Within r²SCAN, the (100) surface of γ-Au5Zn8 (space group I-43m) (ending in half a plane of Zn over 2 Zn and 4 Au) is found to have a vacuum work function of 4.47 eV. Within r²SCAN, a (001) slab of tetragonal MnTa5 (space group P4/mmm) (terminated by Ta over Mn) is found to have a vacuum work function of 4.25 eV. The (110) surface of Fe4PtNi (space group Pmmm) (8.3 Å film) was studied in HSE12s, where its vacuum work function equals 4.57 eV. A (001) slab of orthorhombic Sc3PN (space group Cmcm) (terminated by ScP over Sc) was studied in r²SCAN, where its vacuum work function equals 2.97 eV. Within HSE, a (10-10) slab of hexagonal Ga2RuSc6 (space group P-62m) (13.2 Å thick layer) is found to have a vacuum work function of 3.24 eV. Within r2SCAN+rVV10, a (201) slab of monoclinic NbMnS5 (space group P2_1/m) (terminated by a half-occupied layer of S over 2 S, a half-occupied layer of S and S) is found to have a vacuum work function of 4.98 eV. Within r²SCAN, a (110) slab of orthorhombic NiVP (space group Pnma) is found to have a vacuum work function of 4.57 eV. Within GGA-PBEsol, a (001) slab of triclinic Zr2Hf2C3 (space group P-1) (5.6 Å thick layer) is found to have a vacuum work function of 3.05 eV. Within r²SCAN, a (011) slab of orthorhombic Zr2As2TeSe (space group Imm2) (terminated by Te over As) is found to have a vacuum work function of 5.11 eV. The (10-11) surface of Li3Al2 (space group R-3m) (ending in Li over Al) was studied in r²SCAN, where its vacuum work function equals 3.16 eV. Within r²SCAN, a (101) slab of tetragonal Sn7Ir5 (space group I4mm) (terminated by 2 Sn over Ir) is found to have a vacuum work function of 4.49 eV. Within r²SCAN, a (100) slab of cubic Ni3S4 (space group Fd-3m) (terminated by a half-occupied layer of Ni over Ni2S4) is found to have a vacuum work function of 5.66 eV. Within r²SCAN, the (11-21) surface of URhIn (space group P-62m) (ending in half a plane of RhIn over 2 Rh) is found to have a vacuum work function of 3.73 eV. A (010) slab of orthorhombic Al2Zn9Mg3 (space group Immm) (9.5 Å thick layer) was studied in HSE12s, where its vacuum work function equals 4.19 eV. A (110) slab of cubic SnCu4Mn (space group F-43m) (terminated by 2 Cu over MnCu2Sn) was studied in r²SCAN, where its vacuum work function equals 4.17 eV. A (0001) slab of rhombohedral Zn17Ho2 (space group R-3m) (terminated by 3 Zn over 3 Zn and 3 Zn) was studied in r²SCAN, where its vacuum work function equals 4.45 eV. Within r²SCAN, a (001) slab of orthorhombic ZnMg4Ba (space group Pmma) (terminated by Ba over 2 Mg) is found to have a vacuum work function of 2.25 eV. Within r²SCAN, a (100) slab of tetragonal Mn2As (space group P4/nmm) (terminated by Mn2As over Mn2As) is found to have a vacuum work function of 4.38 eV. Within r²SCAN, a (10-10) slab of hexagonal Be2Ti2C3 (space group P6_3/mmc) is found to have a vacuum work function of 4.19 eV. A (10-10) slab of hexagonal ZnAgBa (space group P-6m2) (terminated by a half-occupied layer of Zn over Ag) was studied in r²SCAN, where its vacuum work function equals 3.50 eV. The Br_Se defect (next to 3 Ta) in a sheet of TaVCSe2 (dopant: Br, 12.5%) was studied in GGA-PBEsol (remark: doubtful), where its vacuum work function equals 4.37 eV. The (100) surface of BiPd2O4 (space group P-1) (ending in O over BiO) was studied in r²SCAN, where its vacuum work function equals 4.68 eV. Within r²SCAN, a (11-20) slab of hexagonal PdMgLa (space group P-62m) (terminated by a half-occupied layer of Mg over 2 Mg) is found to have a vacuum work function of 3.28 eV. Within r2SCAN+D3(BJ)-ATM, a (101) slab of tetragonal GaPd2Y2 (space group P4/mbm) (11.5 Å thick layer) is found to have a vacuum work function of 3.16 eV. Within r²SCAN, a (101) slab of tetragonal KCs2 (space group P4_2/mnm) is found to have a vacuum work function of 1.98 eV. Within r²SCAN, a (103) slab of tetragonal Co3Mn5 (space group P4/mmm) is found to have a vacuum work function of 4.20 eV. The (110) surface of MgSc2Zn (space group P4mm) (8.9 Å film) was studied in r2SCAN-L, where its vacuum work function equals 3.27 eV. A (111) slab of antiperovskite CuMn3N (space group Pm-3m) (terminated by N over Mn3Cu) was studied in r²SCAN, where its vacuum work function equals 4.88 eV. Within r²SCAN, the (110) surface of Hf3Si (space group Pm-3m) (ending in 2 Hf over HfSi) is found to have a vacuum work function of 3.69 eV. A (10-13) slab of hexagonal Ru3Mo (space group P6_3/mmc) was studied in r²SCAN, where its vacuum work function equals 4.42 eV. A (30-2) slab of monoclinic Al10Co3Fe7 (space group P2/m) was studied in GGA-PBEsol, where its vacuum work function equals 4.69 eV. Within r²SCAN, the (011) surface of ScHf2NiIr2Al3 (space group Amm2) (ending in half a plane of Al over Ir) is found to have a vacuum work function of 4.09 eV.